Simulation summary

- trigonal As2InB3N6 (P3m1): PBE+D3(BJ) unit cell volume (12 atoms) 146.3 Å³